Simulation summary

Zr2Nb2Pt (I4/mmm)
functional: DFT-r2SCAN
nearest neighbours (Nb–Nb): 2.82 Å
nearest neighbours (Zr–Pt): 2.90 Å

Rb2PtAs2 (Cmcm)
functional: r2SCAN+rVV10
electrons per atom (filled shells, Rb 4p): 6.0
band centre from the valence band top (filled shells, Rb 4p): -12.50 eV
electrons per atom (filled shells, Pt 5d): 9.0
band centre from the valence band top (filled shells, Pt 5d): -2.85 eV
electrons per atom (filled shells, As 4s): 1.7
band centre from the valence band top (filled shells, As 4s): -10.96 eV

Mg4PdRh (Cmmm)
functional: DFT-r2SCAN
formation energy: -0.48 eV per atom

Cu2NiSiS4 (Fmm2)
functional: DFT-r2SCAN
remark: may be too low, without LO-TO splitting
highest phonon frequency: 497 cm-1

Sc2Pt3Ge2 (Pbam)
functional: DFT-r2SCAN
field gradient Vzz (Sc): 1.36 ×10²¹ V/m²
field gradient's asymmetry (Sc): 0.99
quadrupole coupling size (Sc): 7.24 MHz
highest NQR line (Sc): 1.39 MHz
field gradient Vzz (Ge): 5.45 ×10²¹ V/m²
field gradient's asymmetry (Ge): 0.71

CuPt-ordered GaAs0.5P0.5
functional: DFT-r2SCAN
remark: signs depend on the cell's orientation
piezoelectric stress coefficient (e15): 0.12 C/m²
piezoelectric stress coefficient (e22): 0.16 C/m²
piezoelectric stress coefficient (e31): 0.12 C/m²
piezoelectric stress coefficient (e33): -0.22 C/m²

ZnGa2Se4 (zinc selenogallate) (P-42m), N_Se defect
functional: r2SCAN with HSE06 band edges
remark: further charges may be stable
emission width at 300 K (electron capture at charge 0): 0.36 eV

Y5AsP4 (Immm)
functional: DFT-r2SCAN
unscreened plasma energy of free electrons: 1.72 eV
lowest plasmon: 10.95 eV
sunlight absorbed by an opaque piece: 63 %
daylight through a 10 nm film: 41 %
width of hyperbolic range: 0.00 eV
mean interband ε2 from 800 to 2500 nm: 6.1

P-31c Ti3O(0001) on P-3m1 La2O3(0001)
functional: r2SCAN+rVV10
remark: this method failed a lab check: work of separation
work of separation: 2.18 J/m²

ordered Sr0.5Ca0.5PbO3 (R3)
functional: DFT-HSE06
calculated band gap: 2.75 eV

Hf3Ta5N8 (Amm2)
functional: MACE-MPA-0 (machine-learned potential)
volume: 11.0 Å³ per atom

Sr3P6O6N8 (P-3), F_O defect
functional: r2SCAN with HSE06 band edges
remark: further charges may be stable
transition level above valence band (+1/-1): 3.04 eV
transition level below conduction band (+1/-1): 2.97 eV

LiCaYBr6 (P-31c), Na_Ca defect
functional: r2SCAN+rVV10 with HSE06 band edges
remark: further charges may be stable
transition level above valence band (0/-1): 1.09 eV
transition level below conduction band (0/-1): 4.13 eV

BaNiN3 (C2/m)
functional: r2SCAN + SOC
remark: The undoped crystal's own electrons and holes change the coefficient by 10 μV/K or more up to 10¹⁹ per cm³ at 600 K and up to 10²⁰ at 900 K, and the second set's often at heavier doping and lower temperature too. Those values, of which some even have their sign reversed, hang on the gap, and on giving electrons and holes the same relaxation time. r2SCAN usually makes a gap too narrow. HSE06 gives these bands a gap of 1.66 eV; The holes are so heavy that they may hop rather than move in bands, which the calculation assumes
undoped conductivity over relaxation time (300 K): 6.1e-05 ×10¹⁸ per Ω m s
undoped conductivity over relaxation time (600 K): 0.035 ×10¹⁸ per Ω m s
undoped conductivity over relaxation time (900 K): 0.29 ×10¹⁸ per Ω m s

non-crystalline aluminum hafnium tantalum oxide (Al0.78Hf0.16Ta0.06O1.64)
functional: r2SCAN+rVV10
remark: a learned potential made the glass
density: 4.98 g/cm³

Sc5SiTe5 (C2/m)
functional: r2SCAN+rVV10
permittivity at 633 nm (ε1): 10
permittivity at 633 nm (ε2): 10

NaSbTe2 (Amm2), 50% unlike-species pairs, P1 ordering
functional: DFT-HSE06
density: 5.277 g/cm³
mean distance to the nearest neighbour: 3.012 Å
lattice constant a: 8.961 Å
lattice constant b: 8.942 Å
lattice constant c: 12.56 Å
experimental value: NaSbTe2 (cubic, Fm-3m): density 5.24 g/cm³ (calculated from lattice parameters; quenched, metastable)

BaMg4Pd2 (P42/mnm)
functional: DFT-r2SCAN
bulk modulus: 51 GPa

Mo (molybdenum), diffusion of the Cu_Mo-V_Mo complex
functional: DFT-r2SCAN
migration barrier (in all three dimensions): 1.45 eV
top of the highest hop in which the guest moves: 0.60 eV
activation energy of diffusion: 4.33 eV
vacancy formation energy: 3.07 eV
solute-vacancy binding energy (positive if they attract): 0.19 eV

BaZr2F10 (C2/c)
functional: DFT-HSE06
electronic permittivity: 2.23
refractive index: 1.49
birefringence: 0.011
reflectance below the gap: 0.039
electronic polarisability: 13.9 Å³ per formula unit

LaY2Ru2 (P4/mbm)
functional: DFT-r2SCAN
reflectance (450 nm): 57 %
reflectance (550 nm): 57 %
reflectance (633 nm): 58 %
reflectance (650 nm): 57 %

BiInSe3 (Cmc2_1), n-type conduction
functional: r2SCAN + SOC
remark: The undoped crystal's own electrons and holes change the coefficient by 10 μV/K or more up to 10¹⁸ per cm³ at 900 K, and the second set's often at heavier doping and lower temperature too. Those values hang on the gap, and on giving electrons and holes the same relaxation time. r2SCAN usually makes a gap too narrow. HSE06 gives these bands a gap of 1.15 eV
Seebeck coefficient at 900 K (doping 1e+18 per cm³): -548 μV/K
Seebeck coefficient at 900 K (doping 1e+19 per cm³): -395 μV/K
Seebeck coefficient at 900 K (doping 1e+20 per cm³): -230 μV/K
Seebeck coefficient at 900 K (doping 1e+21 per cm³): -115 μV/K

Na3Sr3GaP4 (P63mc)
functional: r2SCAN and r2SCAN+rVV10
largest Pockels coefficient: 2.47 pm/V
largest n3r: 45.9 pm/V
largest n3r over the permittivity along the field: 2.97 pm/V

SrAu2P4 (Fddd)
functional: DFT-r2SCAN
highest phonon frequency: 453 cm-1
mean phonon frequency: 205 cm-1
Debye temperature of the mean phonon frequency: 394 K
widest phonon gap: 59 cm-1
zero point energy: 38.2 meV/atom
isochoric specific heat at 298 K: 0.258 J/(g K)